With DFT-r2SCAN, we obtain for CoAlO3 [No. 155] a volume of the unit cell (hexagonal axes, Z = 6) of 254.4 Å³.

Calculations on FeGe16Si6O44(PO4) [No. 1] with DFT-r2SCAN yield a volume of the unit cell of 958.3 Å³, a number of formula units Z of 1 and a volume per atom of 13.31 Å³.